Ga4AlBAs6 (P3m1) | GFN1-xTB (tight binding) | unit cell volume (Z = 1) 261.1 Å³
lutetium zinc sulfide (Lu2ZnS4) (P63mc) | r2SCAN meta-GGA | unit cell volume (Z = 8) 1258 Å³